{"formula": "NaCuS", "sg": "Cmcm", "xc": "MACE-MPA-0 (machine-learned potential)", "conventional cell volume (Z = 4) [Å³]": 224.7, "volume per atom [Å³]": 18.72}
{"formula": "Ba2ScNbSe6", "sg": "Fm-3m", "xc": "GGA-PBE", "unit cell volume (Z = 4) [Å³]": 1117}
{"formula": "Rh3Pd3Zn3In2Ga", "sg": "Cmm2", "xc": "GGA-PBEsol", "volume of the unit cell [Å³]": 349.7, "number of formula units Z": 2, "volume per atom [Å³]": 14.57}
{"formula": "WAgNi4", "sg": "F-43m", "xc": "EAM (force field)", "unit-cell volume (Z = 4) [Å³]": 308.9}
{"formula": "LiCdC12", "sg": "P6/mmm", "xc": "GGA-PBE", "remark": "doubtful: it relaxed to a cell whose proportions differ from the given one's by over 8%", "volume of the unit cell (14 atoms) [Å³]": 190.5}
{"formula": "Sc2Nb2AlC3", "sg": "P6_3/mmc", "xc": "GGA-PBEsol", "unit cell volume (16 atoms) [Å³]": 219.0}
{"formula": "Hf4CrN5", "sg": "R-3m", "xc": "r²SCAN", "cell volume V (hexagonal axes, 30 atoms) [Å³]": 328.9, "volume per atom [Å³]": 10.96}
{"formula": "cubic SrTiO3", "sg": "Pm-3m", "xc": "MACE-MPA-0 (a learned potential that was trained on PBE), at its own relaxed structure and not DFT's", "conventional cell volume (Z = 1) [Å³]": 61.30}
{"formula": "BaSrHgBi2", "sg": "Cmc2_1", "xc": "GGA-PBEsol", "unit cell volume [Å³]": 711.2, "number of atoms in the cell": 20}
{"formula": "Pt2NI", "sg": "P-4m2", "xc": "r²SCAN", "cell volume V [Å³]": 75.44, "number of formula units Z": 1}
{"formula": "CaIn2TiO6", "sg": "R3", "xc": "GGA-PBEsol", "cell volume (hexagonal axes, 30 atoms) [Å³]": 371.4, "volume per atom [Å³]": 12.38}
{"formula": "B2AsP", "sg": "P-4m2", "xc": "MS1", "volume of the unit cell [Å³]": 50.68, "number of atoms in the cell": 4, "volume per atom [Å³]": 12.67}
{"formula": "Zr4AlSn", "sg": "I422", "xc": "PET-OMat-S (machine-learned potential)", "conventional cell volume (Z = 2) [Å³]": 264.2}
{"formula": "Ba4Nb6O19", "sg": "I23", "xc": "r2SCAN+rVV10", "unit cell volume (58 atoms) [Å³]": 875.8}
{"formula": "CsAlS2", "sg": "I4/mcm", "xc": "r²SCAN", "unit-cell volume (Z = 4) [Å³]": 447.4}
{"formula": "Fe3Pd", "sg": "R-3m", "xc": "LDA", "unit cell volume (hexagonal axes, Z = 3) [Å³]": 143.5}
{"formula": "TaRuNiSi3", "sg": "R3m", "xc": "GGA-PBEsol", "volume of the conventional unit cell (hexagonal axes, 18 atoms) [Å³]": 269.1}
{"formula": "PdSiS", "sg": "P2_13", "xc": "r²SCAN", "conventional cell volume (12 atoms) [Å³]": 197.3}
{"formula": "NaBa2CsCl6", "sg": "R3", "xc": "PET-MAD-S 1.6+D3(BJ) (machine-learned potential)", "unit cell volume (hexagonal axes) [Å³]": 1074, "number of atoms in the cell": 30, "volume per atom [Å³]": 35.79}
{"formula": "MnHCl3", "sg": "P-1", "xc": "r2SCAN+U+rVV10", "unit cell volume (Z = 2) [Å³]": 206.9}
{"formula": "LiNb4S8", "sg": "R3m", "xc": "r²SCAN", "unit-cell volume (hexagonal axes, Z = 3) [Å³]": 761.7}
{"formula": "TiVGe2Si2", "sg": "F222", "xc": "GGA-PBE", "unit-cell volume [Å³]": 346.5, "number of atoms in the cell": 24, "volume per atom [Å³]": 14.44}
{"formula": "TiNiSi4", "sg": "R-3m", "xc": "r2SCAN+rVV10", "unit cell volume (hexagonal axes, Z = 3) [Å³]": 261.5}
{"formula": "Hf3CuHgB5", "sg": "P-3m1", "xc": "r²SCAN", "conventional cell volume [Å³]": 242.2, "number of formula units Z": 2, "volume per atom [Å³]": 12.11}